Computed values

* manganese ruthenium silicide Mn₅Ru₆Si (Immm): DFT-r2SCAN principal EFG component V_zz at the Si site -0.02 ×10²¹ V/m²
* C₁₄H₈N₂O₂ (P2₁/c): r2SCAN+rVV10 electron eff. mass (15° off the (100) normal) 2.6 m0, conduction-band effective mass at 15° from the c axis 8.4 m0, effective mass of electrons along the crystallographic b axis 11 m0
* CdHg₄SeTe₄ (Imm2): Stillinger-Weber (force field) lowest zone-center optical phonon frequency (negative if imaginary) 34.30 cm-1
* NdHfSbO₆(0001) surface (P312): DFT-r2SCAN surface energy σ 1.21 J/m^2
* C2/m AlNbO₄ (201̄) covered by P6̄m2 GaSe (0001): r2SCAN+rVV10 work of separation (WoS) 0.18 J/m^2, d_min (film–substrate) 2.99 angstrom, interface dipole (ID) -0.19 eV
* Zr₃As₂P (P3̄m1): DFT-r2SCAN principal EFG component V_zz at the As site -0.07 ×10²¹ V/m², η_Q(As) 0.00, As NQCC (absolute value) 0.497 MHz, position of the highest-frequency peak in the arsenic NQR spectrum 0.249 MHz, principal EFG component V_zz at the P site 0.11 ×10²¹ V/m², η_Q(P) 0.00
* Pd₁₋ₓAuₓ (x = 0.254) (Fm3̄m), random mixed crystal: DFT-r2SCAN cell volume per atom 15.6 A^3/atom
* SeO₂ (P2₁): DFT-HSE06 theoretical direct gap E_g^dir 4.60 eV, theoretical E_g (with SOC) 4.37 eV
* calcium yttrium nickel phosphide CaYNi₂P₂ (P3̄m1): DFT-r2SCAN yttrium 4d occupation number per atom 2.1, nickel 3d occupation number per atom 9.0, occupied Ni 3d band centre relative to E_F -1.90 eV, phosphorus 3p occupation number per atom 4.2, occupied P 3p band centre relative to E_F -3.69 eV
* ordered Mg₀.₅Zn₀.₅Au (P4/mmm): DFT-r2SCAN plasma frequency 8.54 eV, root-mean-square Fermi velocity 14.1 ×10⁵ m/s, λ × ρ_0 9.67 ×10⁻¹⁶ Ω m², smallest principal plasma frequency 8.41 eV, maximum Drude plasma frequency 8.61 eV, figure of merit ρλ along the optimal transport axis 9.60 ×10⁻¹⁶ Ω m²
* lithium niobium oxide Li₅Nb₆O₁₈ (P1): DFT-r2SCAN m_h* at 22° from [11̄0] 15 m0, hole mass 19° off the bc-plane normal 26 m0, hole effective mass at 12 degrees from the crystallographic c direction 33 m0
* ordered MoSe₀.₅S₁.₅ (P3m1): HSE06+D3 magnetic moment per atom 0.00 Bohr magnetons per atom
* calcium gallium nitride Ca₃GaN₃ (P6₃/m): DFT-r2SCAN B/G ratio 1.54, longitudinal elastic wave velocity (v_l) 6.89 km/s, shear wave velocity 4.07 km/s, Debye sound velocity v_D 4.51 km/s, Debye temperature (Θ_D) 533 K, glass limit of κ_lat 1.3 W/(m K)
* cadmium selenide CdSe (P6₃mc), F dopant on a Se site, site 2b at 1/3 2/3 0.44: DD-RSH-CAM E(1+/0) - E_VBM 2.04 eV, donor ionization energy (1+/0) 0.02 eV
* Zr₂Si₂SeS (P4mm): DFT-r2SCAN ε′(633 nm) 11, imaginary dielectric function ε_2(633 nm) 12
* vanadium manganese telluride VMn₃Te₈, neutral vanadium-on-Mn antisite in a sheet, 36-atom cell: DFT-PBEsol (remark: doubtful) total spin moment per cell 25.96 μ_B